SiO2 (Cmcm) by DFT (r2SCAN) -> electron density-of-states effective mass 0.64 m0, effective DOS Nc (T = 300 K) 1.3e+19 per cm³, energy difference between the first and second conduction bands 1.00 eV, hole effective mass 2.0 m0, effective hole mass for density of states calculations 3.5 m0, valence band effective density of states Nv at 300 K 1.6e+20 per cm³
MoW3Te2Se6 (P-6m2) by r²SCAN+rVV10 -> electron density-of-states effective mass 2.0 m0, effective DOS Nc (T = 300 K) 7.2e+19 per cm³, energy difference between the first and second conduction bands 0.00 eV, hole effective mass 0.92 m0, effective hole mass for density of states calculations 2.4 m0, valence band effective density of states Nv at 300 K 9.4e+19 per cm³
Fr2NaAcBr6 (Fm-3m) by r²SCAN+rVV10 -> electron density-of-states effective mass 0.33 m0, effective DOS Nc (T = 300 K) 4.8e+18 per cm³, energy difference between the first and second conduction bands 0.51 eV, hole effective mass 2.1 m0, effective hole mass for density of states calculations 8.2 m0, valence band effective density of states Nv at 300 K 5.9e+20 per cm³
NaBaP3O9·3H2O (P-1) by DFT (r2SCAN) -> electron density-of-states effective mass 0.53 m0, effective DOS Nc (T = 300 K) 9.8e+18 per cm³, energy difference between the first and second conduction bands 1.64 eV, hole effective mass 29 m0, effective hole mass for density of states calculations 13 m0, valence band effective density of states Nv at 300 K 1.1e+21 per cm³